First-principles data

| formula | space group | case | method | remark | result |
|---|---|---|---|---|---|
| K2NaSbSe4 | I-42m | - | r2SCAN+rVV10 | - | zz component of the K electric-field-gradient tensor in its principal axis system -1.81 ×10²¹ V/m²; asymmetry parameter of the electric field gradient at K 0.79; unsigned quadrupole coupling constant (QCC) of K 2.64 MHz; highest zero-field quadrupole resonance frequency of the K nuclei 1.45 MHz; zz component of the Na electric-field-gradient tensor in its principal axis system -0.74 ×10²¹ V/m²; asymmetry parameter of the electric field gradient at Na 0.00 |
| Ag2InAlTe4 | I-4 | - | strained cells' levels (r2SCAN, without spin-orbit coupling) | - | electron deformation potential 5.6 eV |
| Ta3Nb3W4Mo4 | Cmmm | - | HSE06 | - | theoretical band gap 0.00 eV |
| alpha′-CoFe | - | Ge substituting for Fe (GeFe), 1-in-16 replacement | PBEsol+DMFT | - | long-time d-shell moment in the paramagnet (maximum over sites) 2.360 Bohr magnetons; largest instantaneous d-shell moment m_inst 2.649 Bohr magnetons |
| Y3Ni2Ge3 | Cmcm | - | r2SCAN | - | shear modulus of elasticity 66.5 GPa; E-modulus 164 GPa; Poisson ratio 0.23; crystal density 6.58 g/cm³; bulk modulus B 101 GPa; universal elastic anisotropy index 0.05 |
| YPt3B | P21/m | - | r2SCAN | - | mean net atomic charge of Y from Bader analysis 1.85 e; mean net atomic charge of Pt from Bader analysis -0.75 e; mean net atomic charge of B from Bader analysis 0.40 e |
| Na3Sn2ClF6 | R-3c | - | r2SCAN | - | per-atom electron population of the occupied Sn(5s) states 1.6; DOS-weighted average of E − E_VBM over occupied Sn 5s states -3.52 eV; per-atom electron population of the occupied Sn(5p) states 1.0; DOS-weighted average of E − E_VBM over occupied Sn 5p states -3.05 eV; per-atom electron population of the occupied Cl(3p) states 5.6; DOS-weighted average of E − E_VBM over occupied Cl 3p states -1.38 eV |
| Hf5Ru6Zn | Immm | - | r2SCAN | - | theoretical band gap 0.00 eV |
| beta-gallium oxide | - | C–Li defect pair (CO–LiGa) | HSE06 | C_O–Li_Ga(-2) has rearranged away from the named sites | magnetic moment (q = -2) 0 Bohr magnetons |
| Mg6IrAg2 | P-3m1 | - | r2SCAN | - | mean net atomic charge of Mg from Bader analysis 1.37 e; mean net atomic charge of Ir from Bader analysis -2.84 e; mean net atomic charge of Ag from Bader analysis -2.69 e |
| Rh4Bi4Se3S | R3 | - | r2SCAN | - | average volume per atom 20.9 Å3/atom |
| RaAg6F12 | R-3m | - | r2SCAN shifted to the HSE06 gap | - | photon energy hν at the 10 per micron onset of direct absorption 0.83 eV; coefficient of direct absorption for 589 nm light 37 per μm; ideal solar cell efficiency for a 0.5 μm thick absorber with direct absorption only 23.0 % |
| Ti2AuO | Cmcm | - | r2SCAN | - | average volume per atom 13.3 Å3/atom |
| BaCrMoTe4 | P-1 | - | r2SCAN | - | largest atomic magnetic moment 3.48 Bohr magnetons; saturation magnetization 0.00 T; Fermi-level spin polarization magnitude 0.00 % |
| RbAgSnCl6 | P-31c | - | r2SCAN+rVV10 | - | mean net atomic charge of Rb from Bader analysis 0.89 e; mean net atomic charge of Ag from Bader analysis 0.64 e; mean net atomic charge of Sn from Bader analysis 2.15 e; mean net atomic charge of Cl from Bader analysis -0.61 e |
| Zn2Ta2O7 | C2/c | conduction electrons | HSE06 with spin–orbit coupling | - | Seebeck coefficient at 300 K and a carrier concentration of 1e+18 cm⁻³ -584 μV/K; Seebeck coefficient at 300 K and a carrier concentration of 1e+19 cm⁻³ -387 μV/K; Seebeck coefficient at 300 K and a carrier concentration of 1e+20 cm⁻³ -197 μV/K; Seebeck coefficient at 300 K and a carrier concentration of 1e+21 cm⁻³ -51 μV/K |
| K3NaVCl6 | R-3c | - | HSE06 | - | theoretical smallest valence-to-conduction band separation at the same k-point 4.48 eV |
| Na8AmSi6O18 | R-3m | - | r2SCAN | - | depth of the other spin channel's band edge below the valence band maximum 0.98 eV; opposite-spin conduction band edge above the CBM 1.89 eV |
| Sc3Ni6Ga2 | Im-3m | - | r2SCAN | - | zz component of the Sc electric-field-gradient tensor in its principal axis system 0.93 ×10²¹ V/m²; asymmetry parameter of the electric field gradient at Sc 0.00; unsigned quadrupole coupling constant (QCC) of Sc 4.96 MHz; highest zero-field quadrupole resonance frequency of the Sc nuclei 1.06 MHz; zz component of the Ni electric-field-gradient tensor in its principal axis system -2.86 ×10²¹ V/m²; asymmetry parameter of the electric field gradient at Ni 0.16 |
| HfZr2Zn3 | I4/mmm | I4/mmm chemical order, 67% hetero-pairs | PET-OMAD-S (machine-learned potential) | - | bulk modulus B 114 GPa |
| copper cobaltite | I41/amd | - | r2SCAN+U | - | ΔHf -1.10 eV/atom |
| Li2PaBr6 | P-31m | - | r2SCAN+rVV10 | - | magnetic moment 0.11 Bohr magnetons per atom |
| MgBeSe2 | I-42d | - | r2SCAN | - | ΔHf -1.16 eV/atom |
| CaNiAs | P-6m2 | - | r2SCAN | - | shear modulus of elasticity 42.3 GPa; E-modulus 108 GPa; Poisson ratio 0.28; crystal density 4.98 g/cm³; bulk modulus B 76.6 GPa; universal elastic anisotropy index 0.35 |